* 4H-SiC with an amorphous B0.6Y0.4O1.5 overlayer: r²SCAN (remark: a learned potential made the glass) insulator density 3.385 g/cm³, insulator's optical permittivity 2.825
* Tl2MgGeSe4 (I-42m): r²SCAN+rVV10 field gradient Vzz (Ge) -0.54 ×10²¹ V/m², field gradient's asymmetry (Ge) 0.00, quadrupole coupling size (Ge) 2.56 MHz, highest NQR line (Ge) 0.426 MHz, field gradient Vzz (Se) 30.3 ×10²¹ V/m², field gradient's asymmetry (Se) 0.00